Calculated properties

At the r²SCAN level, Rh2Ge3O10 (space group C2/m) shows a formation energy of -1.39 eV atom⁻¹.
According to GGA-PBEsol, GeAl2O4 (space group Fd-3m) has a lowest optical phonon frequency at Γ (imaginary shown as negative) of 147.4 cm⁻¹.